Computed values

| compound | space group | functional | result |
|---|---|---|---|
| LiAgGeF₆ | P3̄1c, trigonal | a photodiode's simulation (drift-diffusion, with HSE06's gap and AMSET on r²SCAN's bands) | photodiode f_3dB 0.72 GHz; bandwidth-efficiency product (BEP) 0.72 GHz; J_sat 25.1 A/cm²; QE at 193 nm 100 % |
| RbIn₃S₅ | P2/m, monoclinic | a photodiode's simulation (drift-diffusion, with HSE06's gap and AMSET on r²SCAN's bands) | photodiode f_3dB 0.89 GHz; bandwidth-efficiency product (BEP) 0.89 GHz; J_sat 96.7 A/cm²; QE at 355 nm 100 % |